First-principles data

AlBGa2N8Sc4 in P1 by PET-MAD-S 1.6 (machine-learned potential) => unit cell volume 172.9 Å³, number of formula units Z 1, volume per atom 10.81 Å³
O12Sn3Sr4V in P2_1 by r2SCANh => unit cell volume (Z = 2) 511.2 Å³
Mo2N5Nb2Zr in Imm2 by GGA-PBE => unit cell volume (Z = 2) 217.5 Å³
PtSeTe in P3m1 by PBE+D3(BJ) => unit cell volume 65.09 Å³, number of atoms in the cell 3, volume per atom 21.70 Å³
Sr2CdAsP in Cmc21 by r2SCAN+rVV10 => unit cell volume 550.4 Å³, number of formula units Z 4
BP in P6_3/mmc by vdW-DF3-opt1 => unit cell volume 69.19 Å³, number of formula units Z 2
AlCaLaO4 in I4mm by r²SCAN => unit cell volume 169.1 Å³, number of atoms in the cell 14
BiNbO4 in Cmmm by GGA-PBE => unit cell volume (Z = 2) 175.6 Å³, volume per atom 14.64 Å³
Cu3PTe4 in P-43m by r²SCAN => unit cell volume (Z = 1) 205.6 Å³
Br3Li2 in R-3c by PET-OMat-S (machine-learned potential) => unit cell volume (hexagonal axes, 30 atoms) 722.1 Å³
La2O6ScY in P1 by GGA-PBEsol => unit cell volume (20 atoms) 307.1 Å³
CrV5 in P6_3/mmc by SevenNet-0 (machine-learned potential) => unit cell volume 160.9 Å³, number of atoms in the cell 12, volume per atom 13.41 Å³